Formula & Space group & System & Functional & Remark & Result \\
\hline
RuIrSb₄C₆O₆F₂₆ & P1 & - & HSE06 & - & theoretical bandgap 2.35 eV \\
Cs₃Sr(AsO₄)₂ & C2/m & - & r²SCAN & - & effective mass of holes in a direction inclined at 19° to [101] 3.6 m0; effective mass of holes in a direction inclined at 2° to [101̄] 12 m0; hole effective mass along b 15 m0 \\
Y₂NiTiO₆ & P2₁/c & - & r²SCAN+U & - & frequency of the highest phonon mode 701 cm-1; average phonon frequency ⟨ω⟩ 346 cm-1; θ_D (from mean phonon frequency) 664 K; largest phonon band gap 37 cm-1; vibrational energy at 0 K 64.4 meV atom⁻¹; c_V(298 K) 0.511 J/(g K) \\
MgVB14 & Imma & - & r²SCAN & metallic, and in good metals electrons carry most of the heat & Pugh ratio (K/G) 1.11; v_l 12.2 km/s; transverse acoustic velocity 7.79 km/s; average acoustic velocity 8.56 km/s; Debye characteristic temperature 1288 K; glass limit of κ_lat 3.9 W/m-K \\
Rh₆IrAl & P4/mmm & - & r²SCAN & - & number of electrons in occupied 4d states per Rh atom 8.2; rhodium 4d band centre (filled states only, Fermi level at zero) -3.05 eV; number of electrons in occupied 5d states per Ir atom 7.7; iridium 5d band centre (filled states only, Fermi level at zero) -3.81 eV; number of electrons in occupied 3p states per Al atom 2.1; aluminum 3p band centre (filled states only, Fermi level at zero) -4.02 eV \\
amorphous B₀.₈La₀.₂O₁.₅/4H-SiC stack & - & - & r²SCAN with hybrid band edges & a learned potential made the glass; this method failed a lab check: barrier for electrons & conduction band step from the semiconductor to the insulator 2.52 eV \\
hexagonal CrH & - & - & SCAN & - & cell volume per atom 7.6 Å³/atom \\
InGa₃PAs₃ & Amm2 & - & PET-MAD-S 1.6 (machine-learned potential) & - & cell volume per atom 23.6 Å³/atom \\
CdZnSe2 & R3m & - & r²SCAN and r²SCAN+rVV10 & signs depend on the cell's orientation & electronic term of the EO tensor element r33 -3.87 pm/V; electronic term of the EO tensor element r22 1.84 pm/V; electronic term of the EO tensor element r51 1.10 pm/V; electronic term of the EO tensor element r13 1.12 pm/V \\
Pd₃Cu₂Au₄ & C2/m & - & r²SCAN & - & number of electrons in occupied 4d states per Pd atom 9.5; palladium 4d band centre (filled states only, Fermi level at zero) -2.35 eV; number of electrons in occupied 3d states per Cu atom 9.8; copper 3d band centre (filled states only, Fermi level at zero) -2.16 eV; number of electrons in occupied 5d states per Au atom 9.7; gold 5d band centre (filled states only, Fermi level at zero) -4.35 eV \\
Ba₅Co₅O₁₄ & C2 & - & HSE06 & - & magnitude of the largest Co magnetic moment within atomic spheres 3.00 μB; magnitude of the largest O magnetic moment within atomic spheres 0.52 μB \\
Rh6CuNiAl4 & I4/mmm & -0.75% biaxial strain in the (100) plane & PET-OMat-S (machine-learned potential) & - & wavenumber of the lowest-lying optical phonon at the Brillouin zone centre (negative if imaginary) 74.61 cm-1 \\
Sr₂PtRhO₆ & C2/m & - & r²SCAN & - & effective mass of electrons 13.00 m0 \\
AlSb(100) [F4̄3m]/SrSe(100) [Fm3̄m] heterojunction & - & - & r²SCAN+rVV10 with HSE06 band edges & - & valence band step from the substrate to the film 1.77 eV; conduction band step from the substrate to the film 0.385 eV \\
Sr2CuAl7 & P-4m2 & - & r²SCAN & - & total magnetic moment per atom 0.00 Bohr magnetons per atom \\
Li₃TaO₄ & C2/m & -1% (001) biaxial strain & r²SCAN & - & wavenumber of the lowest-lying optical phonon at the Brillouin zone centre (negative if imaginary) 111.6 cm-1; average high-frequency dielectric constant 3.735; polarization-averaged long-wavelength refractive index 1.933 \\